Calculated properties

We ran PBEsol on monoclinic ordered Sn₀.₂₅Si₀.₇₅O₂ (#5) and found that its conventional cell volume (24 atoms) is 375.3 Å³ and its volume per atom is 15.64 Å³.